Computed values

1. Sr2HfPbO6 (Fm-3m): r2SCAN+rVV10 unit cell volume 574.5 Å³, number of formula units Z 4